First-principles data

Cs2KMoBr6 (Fm-3m) by PBEsol → unit cell volume 1427 Å³, number of atoms in the cell 40
Sn4O5F6 (Cmmm) by HSE06 → unit cell volume (Z = 2) 453.9 Å³
ZrNb2O5 (P21/c) by r2SCAN+rVV10 → cell volume (64 atoms) 718.1 Å³, volume per atom 11.22 Å³
RbKPdS2 (Imm2) by r2SCAN+rVV10 → cell volume 248.4 Å³, number of atoms in the cell 10, volume per atom 24.84 Å³
Ba3PbZrO7 (I4mm) by HSE06 → volume of the unit cell 391.4 Å³, number of atoms in the cell 24
InGa3P4 (R3m) by PBE → volume of the conventional unit cell (hexagonal axes) 533.4 Å³, number of atoms in the cell 24
CaRh2Si2 (I4/mmm) by PBEsol → unit cell volume (Z = 2) 163.2 Å³
Lu5BiS4 (Immm) by HSE06 → cell volume (Z = 2) 431.5 Å³, volume per atom 21.57 Å³